First-principles data

## RhPd [P4/mmm]
MACE-MPA-0 (machine-learned potential) results
conventional cell volume (2 atoms): 29.49 Å³

## γ-TiAl
EAM (force field) results
conventional cell volume: 34.78 Å³
number of atoms in the cell: 2
volume per atom: 17.39 Å³

## BaCu4P2 [C2/m]
DFT-PBEsol results
conventional cell volume (14 atoms): 233.2 Å³
volume per atom: 16.66 Å³

## TmMg5Tl3 [Amm2]
DFT (r2SCAN) results
conventional cell volume (Z = 2): 427.3 Å³

## CsRbPb2Sn2O7 [P3]
MACE-MPA-0 (machine-learned potential) results
conventional cell volume: 306.5 Å³
number of atoms in the cell: 13

## SrAl2Sb2O7 [R32]
r2SCAN+rVV10 results
conventional cell volume (hexagonal axes, Z = 3): 572.4 Å³

## YCrRh4Ga2 [P4/mmm]
DFT (r2SCAN) results
conventional cell volume: 120.2 Å³
number of atoms in the cell: 8
volume per atom: 15.02 Å³

## Ti3Ir2Pt [P4/mmm]
DFT (r2SCAN) results
conventional cell volume: 90.31 Å³
number of atoms in the cell: 6

## Ga2BAs2Sb [Imm2]
revTPSS results
conventional cell volume (12 atoms): 252.8 Å³
volume per atom: 21.07 Å³

## NbZr2Al3N6 [P3m1]
MACE-MPA-0 (machine-learned potential) results
conventional cell volume: 123.2 Å³
number of formula units Z: 1

## OsP2 [Immm]
DFT (r2SCAN) results
conventional cell volume: 90.74 Å³
number of atoms in the cell: 6

## Cs2Os2OF10 [P2/c]
DFT (r2SCAN) results
conventional cell volume (30 atoms): 527.4 Å³
volume per atom: 17.58 Å³

## NbCo3 [Pmmn]
MACE-MPA-0 (machine-learned potential) results
conventional cell volume (Z = 2): 98.57 Å³

## AlB5N6 [P-62m]
PBE+D3 results
conventional cell volume: 119.2 Å³
number of atoms in the cell: 12
volume per atom: 9.932 Å³

## C2GeSi5 [Pmm2]
GFN1-xTB (tight binding) results
conventional cell volume: 131.9 Å³
number of atoms in the cell: 8

## ordered Fe3Al2.5Ga1.5 [Pm]
SevenNet-l3i5 (machine-learned potential) results
conventional cell volume: 187.4 Å³
number of atoms in the cell: 14
volume per atom: 13.38 Å³